DFT results

[DFT (r2SCAN)] Au3 Ga6 Pd1 (space group P3m1, No. 156), at a pressure of 8 GPa: atomic volume = 17.1 Å^3/atom